Simulation summary

Crystal, Space group, Theory, Result, observed
WAsOF7, No. 2, r2SCAN+D4, crystal density 4.53 g cm⁻³, -
delafossite cuprous chromite, -, r2SCAN+U, crystal density 5.62 g cm⁻³; formation energy ΔEcp relative to the most competing phases -54 meV/atom, -
RbI2Br, No. 8, r2SCAN+rVV10, crystal density 4.05 g cm⁻³; E_coh 2.26 eV per atom, -
CaAu2GaAs, No. 107, r2SCAN meta-GGA, crystal density 9.33 g cm⁻³; formation energy ΔEcp relative to the most competing phases 115 meV/atom; E_coh 3.51 eV per atom; density of states at the Fermi energy 0.27 per eV per atom, -
AcFeO3, No. 74, r2SCAN+U, crystal density 8.65 g cm⁻³; formation energy ΔEcp relative to the most competing phases -118 meV/atom, -
cobalt antimony sulfide, No. 198, r2SCAN meta-GGA, crystal density 7.12 g cm⁻³; formation energy ΔEcp relative to the most competing phases 21 meV/atom; E_coh 3.76 eV per atom, "density = 7.08 g/cm³ (ullmannite type, 298 K, high-pressure modification, X-ray density)"
Na2PbF4, No. 227, r2SCAN meta-GGA, crystal density 4.83 g cm⁻³; E_coh 3.92 eV per atom, -
PdInO2, No. 166, r2SCAN meta-GGA, crystal density 7.52 g cm⁻³; E_coh 4.20 eV per atom; density of states at the Fermi energy 0.136 per eV per atom, -